DFT results

When AcIrB (Cmce, No. 64) is calculated with r2SCAN meta-GGA, the net magnetic moment is 0.00 μB/atom.
We ran r2SCAN meta-GGA on SbB₃N₄ (P4̄3m, No. 215) and found that its density of states within about 0.2 eV of the Fermi level is 0.357 states/eV per atom.